Within PBEsol, BaSr3O3 (Ima2) is found to have an energy relative to the R3m order of 2.526 meV/atom.
MnFePt4Ga2 (P4/mmm) was studied in LDA, where its volume equals 13.7 Å³/atom.
V3(BO3)2 (R-3) was studied in HSE06, where its magnetic moment equals 0.00 μB/atom.
Within r²SCAN, YGeSe (I4/mmm, #139) is found to have a field gradient Vzz (Y) of 3.03 ×10²¹ V/m², a field gradient's asymmetry (Y) of 0.00, a field gradient Vzz (Ge) of -14.9 ×10²¹ V/m², a field gradient's asymmetry (Ge) of 0.35, a quadrupole coupling size (Ge) of 70.6 MHz and a highest NQR line (Ge) of 11.7 MHz.
Within PET-OMat-S (machine-learned potential), AuAg$_5$Zn$_6$(010) surface (Cmmm, #65) (thickness t = 19.7 Å) is found to have a surface energy of 0.74 J/m2.
ZnPtO$_3$ (Cmmm, #65) was studied in LDA (remark: doubtful: it includes the strain energy of another functional's geometry), where its formation energy equals -1.10 eV/atom.
Within r²SCAN, GaAl$_2$C (P-3m1, #164) is found to have a spin polarisation of the current, negative for the minority spin of 0.00 %, a lowest plasma frequency of any direction of 0.77 eV, a highest plasma frequency of any direction of 7.64 eV, a resistivity times mean free path of 16.8 10⁻¹⁶ Ω m², a resistivity times mean free path, along the best axis of 11.3 10⁻¹⁶ Ω m² and a root-mean-square Fermi velocity of 13.33 10⁵ m/s.
Within r²SCAN+SOC, Ca$_3$CrN$_4$ (Pnma, #62) is found to have a undoped Seebeck coefficient (c, 900 K) of -562 μV/K.